Simulation summary

According to r²SCAN, TlFeS2 in I-42d has a net magnetic moment of 0.00 μB/formula unit. According to r2SCAN+U, VBO4 in No. 82 has a net magnetic moment of 0.00 μB/formula unit. According to r2SCANh, the magnesium zinc tin sulfide Mg7Zn16SnS24 in No. 6 has a net magnetic moment of 0.00 μB/formula unit. At the mBEEF level, the scandium manganese silicide ScMnSi in No. 129 (remark: other calculations of this phase find no net moment) shows a net magnetic moment of 2.33 μB/formula unit. According to r²SCAN, the iron cobalt boride Fe2CoB2 in No. 65 has a net magnetic moment of 6.58 μB/formula unit. According to HISS, the gadolinium copper oxide Gd3CuO6 in No. 2 (remark: other calculations of this phase find no net moment) has a net magnetic moment of 21.0 μB/formula unit. At the r2SCAN+rVV10 level, Sn2Ge5Te2I10 in P-3m1 shows a net magnetic moment of 0.00 μB/formula unit. At the GGA-PBE level, the lanthanum cobalt chromium oxide La2CoCrO6 in No. 14 shows a net magnetic moment of 3.0 μB/formula unit. According to GGA-PBE, the Y-Pd-Ni compound Y2PdNi2 in No. 127 has a net magnetic moment of 0.00 μB/formula unit. According to r²SCAN, Mn2FeS3 in P63/mcm has a net magnetic moment of 0.00 μB/formula unit. At the r²SCAN level, Sr11P6O2 in No. 72 shows a net magnetic moment of 0.00 μB/formula unit. According to r²SCAN, the gadolinium molybdenum oxide Gd2MoO2 in No. 139 (remark: another spin order may be lower) has a net magnetic moment of 18.02 μB/formula unit.